Simulation summary

* amorphous boron-carbon-hydrogen (25 at.% B, 43 at.% C and 32 at.% H, ρ = 2.374 g/cm³): r²SCAN+rVV10 (remark: a learned potential made the glass; the glass is under strong stress) minimum thermal conductivity at 300 K (Cahill-Pohl model) 2.0 W/m-K, Cahill–Pohl κ_min(T → ∞) 4.7 W/m-K, longitudinal acoustic velocity 12.8 km/s, transverse sound velocity 7.18 km/s
* a-Hf0.36Ta0.29Al0.18Zr0.17O2.06: r²SCAN+rVV10 (remark: a learned potential made the glass) minimum thermal conductivity at 300 K (Cahill-Pohl model) 0.97 W/m-K, Cahill–Pohl κ_min(T → ∞) 1.1 W/m-K, longitudinal acoustic velocity 5.08 km/s, transverse sound velocity 2.69 km/s
* a-Ga0.55In0.23Zn0.22Ox: r²SCAN+rVV10 (remark: a learned potential made the glass) minimum thermal conductivity at 300 K (Cahill-Pohl model) 0.97 W/m-K, Cahill–Pohl κ_min(T → ∞) 1.1 W/m-K, longitudinal acoustic velocity 5.18 km/s, transverse sound velocity 2.66 km/s
* a-Si0.28C0.57O0.1H0.05 (ρ = 2.458 g/cm³): r²SCAN+rVV10 (remark: a learned potential made the glass) minimum thermal conductivity at 300 K (Cahill-Pohl model) 1.6 W/m-K, Cahill–Pohl κ_min(T → ∞) 2.3 W/m-K, longitudinal acoustic velocity 9.42 km/s, transverse sound velocity 5.50 km/s
* a-Hf0.95Si0.05O2: r²SCAN+rVV10 (remark: a learned potential made the glass) minimum thermal conductivity at 300 K (Cahill-Pohl model) 0.87 W/m-K, Cahill–Pohl κ_min(T → ∞) 0.95 W/m-K, longitudinal acoustic velocity 4.53 km/s, transverse sound velocity 2.34 km/s
* a-Na0.34Si0.34Al0.32O1.33: r²SCAN+rVV10 (remark: a learned potential made the glass) minimum thermal conductivity at 300 K (Cahill-Pohl model) 1.0 W/m-K, Cahill–Pohl κ_min(T → ∞) 1.2 W/m-K, longitudinal acoustic velocity 5.66 km/s, transverse sound velocity 3.26 km/s
* a-Hf0.55Lu0.34Al0.11O1.78: r²SCAN+rVV10 (remark: a learned potential made the glass) minimum thermal conductivity at 300 K (Cahill-Pohl model) 0.87 W/m-K, Cahill–Pohl κ_min(T → ∞) 0.96 W/m-K, longitudinal acoustic velocity 4.67 km/s, transverse sound velocity 2.44 km/s
* a-Zr0.55Nb0.25Al0.2O2.02: r²SCAN+rVV10 (remark: a learned potential made the glass) minimum thermal conductivity at 300 K (Cahill-Pohl model) 1.1 W/m-K, Cahill–Pohl κ_min(T → ∞) 1.3 W/m-K, longitudinal acoustic velocity 6.02 km/s, transverse sound velocity 3.16 km/s
* a-Sb0.23Se0.51S0.26: r²SCAN+rVV10 (remark: a learned potential made the glass; its conductivities tend to be high) minimum thermal conductivity at 300 K (Cahill-Pohl model) 0.25 W/m-K, Cahill–Pohl κ_min(T → ∞) 0.26 W/m-K, longitudinal acoustic velocity 2.18 km/s, transverse sound velocity 1.14 km/s
* a-Ta0.51Hf0.49O2.25: r²SCAN+rVV10 (remark: a learned potential made the glass) minimum thermal conductivity at 300 K (Cahill-Pohl model) 0.82 W/m-K, Cahill–Pohl κ_min(T → ∞) 0.89 W/m-K, longitudinal acoustic velocity 4.25 km/s, transverse sound velocity 2.29 km/s
* a-Zn0.6Sn0.4Ox: r²SCAN+rVV10 (remark: a learned potential made the glass) minimum thermal conductivity at 300 K (Cahill-Pohl model) 0.97 W/m-K, Cahill–Pohl κ_min(T → ∞) 1.1 W/m-K, longitudinal acoustic velocity 5.19 km/s, transverse sound velocity 2.61 km/s
* a-Si0.15C0.51O0.05H0.29 (ρ = 2.197 g/cm³): r²SCAN+rVV10 (remark: a learned potential made the glass) minimum thermal conductivity at 300 K (Cahill-Pohl model) 1.7 W/m-K, Cahill–Pohl κ_min(T → ∞) 2.6 W/m-K, longitudinal acoustic velocity 9.16 km/s, transverse sound velocity 5.19 km/s
* amorphous In88Si6Sn6 oxide: r²SCAN+rVV10 (remark: a learned potential made the glass) minimum thermal conductivity at 300 K (Cahill-Pohl model) 0.87 W/m-K, Cahill–Pohl κ_min(T → ∞) 0.96 W/m-K, longitudinal acoustic velocity 4.81 km/s, transverse sound velocity 2.43 km/s
* a-Hf0.67Al0.33O1.83: r²SCAN+rVV10 (remark: a learned potential made the glass) minimum thermal conductivity at 300 K (Cahill-Pohl model) 1.0 W/m-K, Cahill–Pohl κ_min(T → ∞) 1.1 W/m-K, longitudinal acoustic velocity 5.18 km/s, transverse sound velocity 2.72 km/s
* amorphous La53Hf47 oxide: r²SCAN+rVV10 (remark: a learned potential made the glass) minimum thermal conductivity at 300 K (Cahill-Pohl model) 0.75 W/m-K, Cahill–Pohl κ_min(T → ∞) 0.81 W/m-K, longitudinal acoustic velocity 4.38 km/s, transverse sound velocity 2.24 km/s
* a-Ge0.2Sb0.07Te0.23S0.5: r²SCAN+rVV10 (remark: a learned potential made the glass; its conductivities tend to be high) minimum thermal conductivity at 300 K (Cahill-Pohl model) 0.28 W/m-K, Cahill–Pohl κ_min(T → ∞) 0.28 W/m-K, longitudinal acoustic velocity 2.33 km/s, transverse sound velocity 1.28 km/s